* Ca<sub>5</sub>Te<sub>4</sub>Se (Immm): r2SCAN+rVV10 Ca-projected ⟨ω<sub>ph</sub>⟩ 162 1/cm, Te-projected ⟨ω<sub>ph</sub>⟩ 96 1/cm, Se-projected ⟨ω<sub>ph</sub>⟩ 113 1/cm
* La3Si6N11 (P4bm): r2SCAN meta-GGA La-projected ⟨ω<sub>ph</sub>⟩ 137 1/cm, Si-projected ⟨ω<sub>ph</sub>⟩ 531 1/cm, N-projected ⟨ω<sub>ph</sub>⟩ 594 1/cm
* LaNiSi<sub>2</sub> (Cmcm): r2SCAN meta-GGA La-projected ⟨ω<sub>ph</sub>⟩ 124 1/cm, Ni-projected ⟨ω<sub>ph</sub>⟩ 187 1/cm, Si-projected ⟨ω<sub>ph</sub>⟩ 263 1/cm
* NaSr<sub>2</sub>PuO<sub>6</sub> (P2<sub>1</sub>/c): r2SCAN meta-GGA Na-projected ⟨ω<sub>ph</sub>⟩ 215 1/cm, Sr-projected ⟨ω<sub>ph</sub>⟩ 130 1/cm, Pu-projected ⟨ω<sub>ph</sub>⟩ 179 1/cm, O-projected ⟨ω<sub>ph</sub>⟩ 374 1/cm
* LaRhTeO<sub>6</sub> (P-31c): r2SCAN meta-GGA La-projected ⟨ω<sub>ph</sub>⟩ 120 1/cm, Rh-projected ⟨ω<sub>ph</sub>⟩ 259 1/cm, Te-projected ⟨ω<sub>ph</sub>⟩ 252 1/cm, O-projected ⟨ω<sub>ph</sub>⟩ 452 1/cm
* Mg<sub>2</sub>MnIn<sub>3</sub>S<sub>8</sub> (C2/m): r2SCAN meta-GGA Mg-projected ⟨ω<sub>ph</sub>⟩ 244 1/cm, Mn-projected ⟨ω<sub>ph</sub>⟩ 178 1/cm, In-projected ⟨ω<sub>ph</sub>⟩ 118 1/cm, S-projected ⟨ω<sub>ph</sub>⟩ 237 1/cm
* PtIn<sub>6</sub>Ga<sub>2</sub>O<sub>8</sub> (Fm-3m): r2SCAN meta-GGA Pt-projected ⟨ω<sub>ph</sub>⟩ 160 1/cm, In-projected ⟨ω<sub>ph</sub>⟩ 150 1/cm, Ga-projected ⟨ω<sub>ph</sub>⟩ 233 1/cm, O-projected ⟨ω<sub>ph</sub>⟩ 410 1/cm
* CaPtF<sub>6</sub> (P-31c): r2SCAN meta-GGA Ca-projected ⟨ω<sub>ph</sub>⟩ 221 1/cm, Pt-projected ⟨ω<sub>ph</sub>⟩ 193 1/cm, F-projected ⟨ω<sub>ph</sub>⟩ 319 1/cm
* ZrCr<sub>2</sub> (Cmcm): r2SCAN meta-GGA Zr-projected ⟨ω<sub>ph</sub>⟩ 137 1/cm, Cr-projected ⟨ω<sub>ph</sub>⟩ 190 1/cm
* CoScTe (F-43m): r2SCAN meta-GGA Co-projected ⟨ω<sub>ph</sub>⟩ 191 1/cm, Sc-projected ⟨ω<sub>ph</sub>⟩ 230 1/cm, Te-projected ⟨ω<sub>ph</sub>⟩ 147 1/cm
* La<sub>2</sub>CuInS<sub>5</sub> (Cmc2<sub>1</sub>): r2SCAN meta-GGA La-projected ⟨ω<sub>ph</sub>⟩ 108 1/cm, Cu-projected ⟨ω<sub>ph</sub>⟩ 121 1/cm, In-projected ⟨ω<sub>ph</sub>⟩ 111 1/cm, S-projected ⟨ω<sub>ph</sub>⟩ 225 1/cm
* GeSiS<sub>4</sub> (I-4): r2SCAN meta-GGA Ge-projected ⟨ω<sub>ph</sub>⟩ 206 1/cm, Si-projected ⟨ω<sub>ph</sub>⟩ 390 1/cm, S-projected ⟨ω<sub>ph</sub>⟩ 257 1/cm